First-principles data

At the PBEsol level, PtSTe (F-43m) shows a cell volume of 1185 Å³ and a number of formula units Z of 16.

According to r2SCAN, Ca<sub>2</sub>MnIrO<sub>6</sub> (P2<sub>1</sub>/c) has a unit-cell volume (20 atoms) of 218.4 Å³ and a volume per atom of 10.92 Å³.

According to HSE06+D3, Cu<sub>4</sub>Ge<sub>2</sub>HI<sub>4</sub>Cl (P-3m1) has a cell volume V (Z = 2) of 580.6 Å³.

At the r2SCAN level, Zn<sub>5</sub>S<sub>4</sub>Se (R3m) shows a unit cell volume (hexagonal axes) of 605.3 Å³ and a number of formula units Z of 3.

According to r2SCAN, SrCuF6 (R-3m) has a cell volume (hexagonal axes) of 294.0 Å³ and a number of formula units Z of 3.

According to PET-OMAD-S (machine-learned potential), TiMoC (P3m1) has a unit cell volume (Z = 1) of 36.82 Å³.

At the r2SCAN level, Cs<sub>4</sub>Sb<sub>2</sub>O<sub>5</sub> (Amm2) shows a unit cell volume of 621.3 Å³, a number of formula units Z of 2 and a volume per atom of 28.24 Å³.

According to GAM, LaYOs<sub>2</sub>Ge<sub>2</sub>Si<sub>4</sub> (Amm2) has a unit cell volume (Z = 2) of 348.0 Å³.